Simulation summary

Crystal & Symmetry & System & Theory & Remark & Result \\
\hline
BiTa7O19 & #188 & H at an interstitial site & r2SCAN with HSE06 band edges & - & transition level ε(1+/1-) measured from the VBM 3.64 eV; transition level ε(1+/1-) measured down from the CBM 0.78 eV \\
Li2Ba2SbAs & #187 & missing Li atom, on the 1a site, fractional coordinates 0, 0, 0 & r2SCAN+rVV10 with HSE06 band edges & further charges may be stable & transition level ε(0/1-) measured from the VBM 0.04 eV; transition level ε(0/1-) measured down from the CBM 1.30 eV \\
monoclinic hafnium oxide & - & Sr–W complex (Sr_Hf–W_Hf) & PBE0 & - & transition level ε(0/1-) measured from the VBM 3.72 eV; transition level ε(1-/2-) measured from the VBM 4.38 eV; transition level ε(2-/3-) measured from the VBM 5.94 eV \\
AlN (aluminum nitride) & - & S–N complex (S_N–N_i) & PBE0 & - & transition level ε(1+/0) measured from the VBM 1.80 eV \\
Ba2AgSb & #225 & missing Sb atom & HSE06 & - & transition level ε(1+/0) measured from the VBM 0.48 eV; transition level ε(1+/0) measured down from the CBM 0.00 eV \\
InP (indium phosphide) & - & Be–C complex (Be_In–C_P) & HSE06 & - & transition level ε(1-/2-) measured from the VBM 0.43 eV; transition level ε(1-/2-) measured down from the CBM 0.93 eV \\
quartz (silica) & #154 & Mg–H complex (Mg_Si–H_i) & r²SCAN & the host may rearrange around Mg_Si–H_i(+1) & transition level ε(1+/0) measured from the VBM 0.26 eV \\
GaAlN2 & #26 & Mg atom occupying an Al lattice site & r2SCAN with HSE06 band edges & further charges may be stable & transition level ε(0/1-) measured from the VBM 0.77 eV; transition level ε(0/1-) measured down from the CBM 3.61 eV \\
Ca5Ga2Sb6 & Pbam & interstitial H & HSE06 & further charges may be stable & transition level ε(1+/1-) measured from the VBM 0.06 eV; transition level ε(1+/1-) measured down from the CBM 0.31 eV \\
Ta2PdS6 & C2/m & interstitial Pd & r2SCAN+rVV10 with HSE06 band edges & further charges may be stable & transition level ε(2+/1+) measured from the VBM 0.23 eV; transition level ε(2+/1+) measured down from the CBM 0.07 eV; transition level ε(1+/0) measured from the VBM 0.29 eV; transition level ε(1+/0) measured down from the CBM 0.02 eV \\
Mg2ZnP2 & P3m1 & interstitial P & HSE06 & - & transition level ε(1+/1-) measured from the VBM 0.70 eV; transition level ε(1+/1-) measured down from the CBM 0.95 eV \\
AuGaS2 & #9 & F atom occupying a S lattice site, on the 4a site, fractional coordinates 0.17, 0.38, 0.18 & HSE06 & - & transition level ε(1+/1-) measured from the VBM 1.16 eV; transition level ε(1+/1-) measured down from the CBM 0.99 eV; transition level ε(1-/3-) measured from the VBM 2.11 eV; transition level ε(1-/3-) measured down from the CBM 0.03 eV \\